DFT results

Compound, Symmetry, Method, Result
CdGe4O2S12Sr4Zn, "P-4, no. 81", DFT-HSE06, unit cell volume 571.9 Å³; number of atoms in the cell 24; volume per atom 23.83 Å³
intermetallic BaZn3Ga2, "Cmcm, no. 63", DFT (LDA), unit cell volume (24 atoms) 458.4 Å³